Calculated properties

According to HSE06 hybrid DFT, the Ag interstitial (Ag_i) in anatase titania (remark: further charges may be stable) has an emission width at 300 K (hole capture at charge +1) of 0.64 eV.